Simulation summary

formula	symmetry	functional	result
Ba<sub>8</sub>V<sub>7</sub>O<sub>22</sub>	C2/m, no. 12	r²SCAN+U	volume of the unit cell (Z = 2) 1109 Å³
Ta<sub>2</sub>Au<sub>2</sub>Ge	I4/mmm, no. 139	DFT-r2SCAN	unit cell volume (Z = 2) 169.2 Å³
KNaCaSiS<sub>4</sub>	I2<sub>1</sub>2<sub>1</sub>2<sub>1</sub>, no. 24	DFT-HSE06	unit cell volume 746.2 Å³; number of atoms in the cell 32
Ca2Ni4Cu2P5	I4/mmm	DFT-PBE	unit cell volume (26 atoms) 370.5 Å³